formula & symmetry & theory & formation enthalpy [eV atom⁻¹] \\
\hline
LiNi$_{6}$Si$_{6}$ & P6/mmm, hexagonal & r²SCAN & -0.46 \\
Be$_{4}$PaN$_{4}$ & I4$_{1}$/amd, tetragonal & r²SCAN & -1.19 \\
Ta$_{3}$NbMo$_{4}$ & P4/mmm, tetragonal & r²SCAN & -0.18 \\
K2PrBiS4 & P2/m & r²SCAN+rVV10 & -1.54 \\
MgAgZn$_{2}$ & Pmmn, orthorhombic & r²SCAN & -0.10 \\
C$_{11}$H$_{16}$N$_{4}$O$_{2}$S & P-1, triclinic & r²SCAN+rVV10 & -0.15 \\
Zr$_{4}$C$_{3}$O & R-3m, rhombohedral & GGA-PBEsol & -1.42 \\
Ag2Ta2O3F6 & P212121 & r²SCAN & -2.71 \\
Ti$_{4}$Ni$_{2}$O & Fd-3m, cubic & r²SCAN & -1.15 \\
Hf2Ir2Au & P4/mbm & r²SCAN & -0.81 \\
Ir$_{3}$InAl$_{2}$ & P4/mmm, tetragonal & PET-MAD-S 1.6 (machine-learned potential) & -0.73 \\
SrLaAlS$_{4}$ & P2$_{1}$/m, monoclinic & r²SCAN & -2.08 \\
Gd$_{6}$MnPo$_{2}$ & P-62m, hexagonal & r²SCAN & -0.60 \\
RhGe$_{4}$ & P3$_{1}$21, trigonal & BEEF-vdW & -0.14 \\
Li₃HoBiSb & P3m1 & r²SCAN & -0.88 \\
BaSr$_{2}$Te$_{3}$ & P-3m1, trigonal & r²SCAN-L & -1.98 \\